Q: What does PET-OMat-S (machine-learned potential) give for Y4SiGeTe2 (Cmmm)?
A: The enthalpy of formation is -1.09 eV/atom.